* Ag2CuZn8 (C2/m): r²SCAN electrons per atom (filled shells, Cu 3d) 9.8, band centre from the Fermi level (filled shells, Cu 3d) -3.62 eV, electrons per atom (filled shells, Ag 4d) 9.8, band centre from the Fermi level (filled shells, Ag 4d) -5.70 eV, electrons per atom (filled shells, Zn 3d) 10, band centre from the Fermi level (filled shells, Zn 3d) -8.02 eV
* Bi2LaO4Se (P4/mmm): r²SCAN electrons per atom (filled shells, La 5d) 1.1, band centre from the Fermi level (filled shells, La 5d) -2.98 eV, electrons per atom (filled shells, La 4f) 0.2, band centre from the Fermi level (filled shells, La 4f) -1.76 eV, electrons per atom (filled shells, Bi 6s) 1.7, band centre from the Fermi level (filled shells, Bi 6s) -8.70 eV
* Hg5S4Se (P3m1): r2SCAN+rVV10 electrons per atom (filled shells, Hg 5d) 10, band centre from the Fermi level (filled shells, Hg 5d) -6.72 eV, electrons per atom (filled shells, Se 4p) 5.0, band centre from the Fermi level (filled shells, Se 4p) -2.59 eV, electrons per atom (filled shells, S 3p) 5.0, band centre from the Fermi level (filled shells, S 3p) -3.01 eV
* C28H36N2O4S2 (P-1): r2SCAN+rVV10 electrons per atom (filled shells, C 2p) 2.8, band centre from the valence band top (filled shells, C 2p) -4.77 eV, electrons per atom (filled shells, H 1s) 0.7, band centre from the valence band top (filled shells, H 1s) -4.77 eV, electrons per atom (filled shells, O 2p) 4.6, band centre from the valence band top (filled shells, O 2p) -3.62 eV
* Ga2La3Ni (Pnma): r²SCAN electrons per atom (filled shells, Ga 4s) 1.2, band centre from the Fermi level (filled shells, Ga 4s) -5.91 eV, electrons per atom (filled shells, Ga 4p) 2.2, band centre from the Fermi level (filled shells, Ga 4p) -1.27 eV
* La6NiZn5 (Immm): r²SCAN electrons per atom (filled shells, La 5d) 2.6, band centre from the Fermi level (filled shells, La 5d) -1.71 eV, electrons per atom (filled shells, La 4f) 0.2, band centre from the Fermi level (filled shells, La 4f) -1.03 eV, electrons per atom (filled shells, Ni 3d) 8.8, band centre from the Fermi level (filled shells, Ni 3d) -1.83 eV
* Ba2FeMoO6 (Immm): r2SCAN+U electrons per atom (filled shells, Ba 5p) 5.9, band centre from the valence band top (filled shells, Ba 5p) -12.06 eV, electrons per atom (filled shells, Fe 3d) 6.1, band centre from the valence band top (filled shells, Fe 3d) -3.88 eV, electrons per atom (filled shells, Mo 4d) 3.3, band centre from the valence band top (filled shells, Mo 4d) -5.64 eV
* NbTaTe4 (P1): r2SCAN+rVV10 electrons per atom (filled shells, Te 5p) 4.2, band centre from the Fermi level (filled shells, Te 5p) -3.12 eV
* K3PaSe6Tl2 (C2/m): r2SCAN+rVV10 electrons per atom (filled shells, K 3p) 6.0, band centre from the Fermi level (filled shells, K 3p) -13.75 eV, electrons per atom (filled shells, Tl 6s) 1.6, band centre from the Fermi level (filled shells, Tl 6s) -4.80 eV, electrons per atom (filled shells, Tl 6p) 1.3, electrons per atom (filled shells, Pa 6d) 2.8
* CaRhSr3 (C2/m): r²SCAN electrons per atom (filled shells, Rh 4d) 9.1, band centre from the Fermi level (filled shells, Rh 4d) -1.75 eV
* ScZn5Zr2 (I4/mmm): r²SCAN electrons per atom (filled shells, Sc 3d) 2.5, band centre from the Fermi level (filled shells, Sc 3d) -1.84 eV, electrons per atom (filled shells, Zr 4d) 3.6, band centre from the Fermi level (filled shells, Zr 4d) -1.73 eV, electrons per atom (filled shells, Zn 3d) 9.9, band centre from the Fermi level (filled shells, Zn 3d) -7.46 eV
* Co6Sn6Zr (P6/mmm): r²SCAN electrons per atom (filled shells, Zr 4d) 3.4, band centre from the Fermi level (filled shells, Zr 4d) -2.36 eV, electrons per atom (filled shells, Co 3d) 7.9, band centre from the Fermi level (filled shells, Co 3d) -2.24 eV, electrons per atom (filled shells, Sn 5s) 1.4, band centre from the Fermi level (filled shells, Sn 5s) -8.18 eV